* NH4Hg2I3 (space group P-42m): HSE06+D3 total spin moment 0.00 μB per formula unit
* H5BNCl (space group Cmc21): r²SCAN+rVV10 total spin moment 0.00 μB per formula unit
* KSbS2 (space group C2/c): HSE06 total spin moment 0.00 μB per formula unit
* magnesium nitride (Mg11N) (space group P-3m1): r²SCAN total spin moment 0.00 μB per formula unit
* praseodymium iridium silicide (PrIrSi) (space group P4/nmm): r²SCAN (remark: 4f moments left out) total spin moment 0.00 μB per formula unit
* alpha-Hg2MoO4 (space group C2/c): r²SCAN+U total spin moment 0.00 μB per formula unit
* intermetallic Co6Al19 (space group C2/m): r²SCAN total spin moment 0.00 μB per formula unit
* TiNi15HgSi7O32 (space group Cm): r²SCAN+U total spin moment 0.00 μB per formula unit
* cesium magnesium germanide (Cs2MgGe4) (space group F-43m): r²SCAN total spin moment 0.00 μB per formula unit
* magnesium gold antimonide (MgAuSb) (space group P4/nmm): r²SCAN+rVV10 total spin moment 0.00 μB per formula unit
* barium calcium titanium oxide (BaCaTi2O6) (space group P4/mmm): HSE06 total spin moment 0.00 μB per formula unit
* potassium iron plutonium selenide (KFePuSe3) (space group P21/m): r²SCAN+rVV10 total spin moment 0.00 μB per formula unit
* K3Mn2CoF9 (space group P-1): PBE+U total spin moment 0.00 μB per formula unit
* Ag2PdTaSe4 (space group I-42m): PBE total spin moment 0.00 μB per formula unit
* LiC5O4NH8 (space group P1): r²SCAN+D4 total spin moment 0.00 μB per formula unit
* Cd2At2I2O12 (space group P21): r²SCAN+D4 total spin moment 0.00 μB per formula unit